First-principles data

MgScGaO₄ (space group Imma) | HSE06 | theoretical Eg (direct) 4.78 eV | theoretical band gap including spin-orbit coupling 4.78 eV
Cs₂LaGdO₄ (space group P3̄m1) | HSE06 | theoretical Eg (direct) 4.25 eV
Ag₂PbZrF₈ (space group Pmmm) | HSE06 | theoretical Eg (direct) 4.90 eV | theoretical band gap including spin-orbit coupling 4.58 eV | theoretical minimum direct band gap with spin-orbit coupling 4.76 eV
Pb₂SiO₄ (space group P1̄) | HSE06 | theoretical Eg (direct) 3.63 eV | theoretical band gap including spin-orbit coupling 3.51 eV | theoretical minimum direct band gap with spin-orbit coupling 3.51 eV